Computed values

## Mg2ZnWN4 in I-42m
r²SCAN results
magnitude of C_Q(N): 0.982 MHz
highest ν_NQR(N): 0.742 MHz

## SrNiRhP2 in I-4m2
r²SCAN results
magnitude of C_Q(Ni): 8.66 MHz
highest ν_NQR(Ni): 4.33 MHz
electric field gradient (EFG) V_zz at rhodium nuclei: 2.34 ×10²¹ V/m²
η of the EFG at Rh: 0.00
electric field gradient (EFG) V_zz at phosphorus nuclei: 0.25 ×10²¹ V/m²
η of the EFG at P: 0.32

## Ni₄LaP₃ in P4/mmm
r²SCAN results
magnitude of C_Q(Ni): 6.26 MHz
highest ν_NQR(Ni): 3.17 MHz

## C6H20Br2N2O2 in P-1
r2SCAN+rVV10 results
magnitude of C_Q(N): 1.56 MHz
highest ν_NQR(N): 1.21 MHz
electric field gradient (EFG) V_zz at bromine nuclei: -4.11 ×10²¹ V/m²
η of the EFG at Br: 0.52
magnitude of C_Q(Br): 30.7 MHz
highest ν_NQR(Br): 16.0 MHz

## BaCu4As2 in R-3m
r²SCAN results
magnitude of C_Q(As): 9.31 MHz
highest ν_NQR(As): 4.66 MHz

## AuNa₂KO₂ in Pnnm
r²SCAN results
magnitude of C_Q(Na): 6.81 MHz
highest ν_NQR(Na): 3.41 MHz
electric field gradient (EFG) V_zz at oxygen nuclei: 10.8 ×10²¹ V/m²
η of the EFG at O: 0.14
magnitude of C_Q(O): 6.70 MHz
highest ν_NQR(O): 2.00 MHz

## Cu₂Cr₂As₃O in P4/nmm
r2SCAN+rVV10 results
magnitude of C_Q(O): 1.23 MHz
highest ν_NQR(O): 0.368 MHz

## beta-MoB in Cmcm
r²SCAN results
magnitude of C_Q(B): 0.181 MHz
highest ν_NQR(B): 0.093 MHz

## SrPdBi2 in Cmcm
r2SCAN+rVV10 results
magnitude of C_Q(Pd): 37.6 MHz
highest ν_NQR(Pd): 10.2 MHz

## BiScOsO6 in P-31c
r²SCAN results
magnitude of C_Q(Sc): 8.09 MHz
highest ν_NQR(Sc): 1.73 MHz
electric field gradient (EFG) V_zz at oxygen nuclei: 6.09 ×10²¹ V/m²
η of the EFG at O: 0.46
magnitude of C_Q(O): 3.77 MHz
highest ν_NQR(O): 1.09 MHz

## C₁₀H₁₂MnN₂O₈S₂ in P2₁/c
r2SCAN+rVV10 results
magnitude of C_Q(Mn): 21.5 MHz
highest ν_NQR(Mn): 5.99 MHz
electric field gradient (EFG) V_zz at sulfur nuclei: 1.24 ×10²¹ V/m²
η of the EFG at S: 0.45
magnitude of C_Q(S): 2.08 MHz
highest ν_NQR(S): 1.07 MHz

## CsSrPSe4 in P21/m
r2SCAN+rVV10 results
magnitude of C_Q(Sr): 24.4 MHz
highest ν_NQR(Sr): 3.94 MHz
electric field gradient (EFG) V_zz at phosphorus nuclei: 0.55 ×10²¹ V/m²
η of the EFG at P: 0.04

## MnNaCsBr₄ in P2₁/m
r2SCAN+U+rVV10 results
magnitude of C_Q(Na): 1.63 MHz
highest ν_NQR(Na): 0.842 MHz
electric field gradient (EFG) V_zz at manganese nuclei: 1.68 ×10²¹ V/m²
η of the EFG at Mn: 0.58
magnitude of C_Q(Mn): 13.4 MHz
highest ν_NQR(Mn): 3.79 MHz

## Ga₂Pd₂ScY in P3̄m1
r²SCAN results
magnitude of C_Q(Ga): 55.7 MHz
highest ν_NQR(Ga): 27.8 MHz

## Au₃CaBa in Cmcm
r²SCAN results
magnitude of C_Q(Ca): 0.765 MHz
highest ν_NQR(Ca): 0.163 MHz

## K₂ZrI₆O₁₈ in R3̄
r²SCAN results
magnitude of C_Q(Zr): 3.92 MHz
highest ν_NQR(Zr): 1.18 MHz
electric field gradient (EFG) V_zz at iodine nuclei: -58.1 ×10²¹ V/m²
η of the EFG at I: 0.39
magnitude of C_Q(I): 967 MHz
highest ν_NQR(I): 282 MHz

## KHgAsSe3 in P21/m
r2SCAN+rVV10 results
magnitude of C_Q(As): 90.3 MHz
highest ν_NQR(As): 45.4 MHz

## VTiC₂ in R3̄m
r²SCAN results
magnitude of C_Q(V): 1.73 MHz
highest ν_NQR(V): 0.371 MHz
electric field gradient (EFG) V_zz at carbon nuclei: -0.12 ×10²¹ V/m²
η of the EFG at C: 0.00

## SrCo2Br6 in C2/c
r2SCAN+U+rVV10 results
magnitude of C_Q(Co): 30.4 MHz
highest ν_NQR(Co): 6.40 MHz

## C₁₄H₁₈CuIN₄S₂ in C2/c
r2SCAN+rVV10 results
magnitude of C_Q(S): 36.0 MHz
highest ν_NQR(S): 19.9 MHz
electric field gradient (EFG) V_zz at iodine nuclei: 24.6 ×10²¹ V/m²
η of the EFG at I: 0.40
magnitude of C_Q(I): 409 MHz
highest ν_NQR(I): 119 MHz

## ScCo2Al10 in Cmcm
r²SCAN results
magnitude of C_Q(Co): 8.44 MHz
highest ν_NQR(Co): 1.74 MHz

## MgRuP in Pnma
r²SCAN results
magnitude of C_Q(Ru): 30.4 MHz
highest ν_NQR(Ru): 8.55 MHz
electric field gradient (EFG) V_zz at phosphorus nuclei: 4.09 ×10²¹ V/m²
η of the EFG at P: 0.57

## Sr2Pd3Sn4Ge in P-4m2
r²SCAN results
magnitude of C_Q(Ge): 47.3 MHz
highest ν_NQR(Ge): 7.89 MHz

## CuK₂Cs₃P₂ in R3̄m
r2SCAN+rVV10 results
magnitude of C_Q(Cu): 61.4 MHz
highest ν_NQR(Cu): 30.7 MHz
electric field gradient (EFG) V_zz at phosphorus nuclei: -0.66 ×10²¹ V/m²
η of the EFG at P: 0.00